Calculated properties

crystal & symmetry & method & magnetic moment [μB per formula unit] \\
\hline
Gd₂Rh₂Cd & Immm, #71 & r2SCAN & 14.67 \\